V2S5 in P1 | r2SCAN meta-GGA | volume of the unit cell (Z = 4) 594.7 Å³
Mn2YBiO6 in R3 | PET-OMat-S (machine-learned potential) | volume of the unit cell (hexagonal axes, Z = 3) 374.2 Å³ | volume per atom 12.47 Å³